| formula | space group | method | result |
|---|---|---|---|
| Ta₃VC₂Si₂ | Pm, monoclinic | DFT-r2SCAN | unit cell volume (Z = 1) 105.6 Å³; volume per atom 13.20 Å³ |
| InAl₃AsBi₃ | Amm2, orthorhombic | DFT-r2SCAN | unit cell volume 499.0 Å³; number of formula units Z 2 |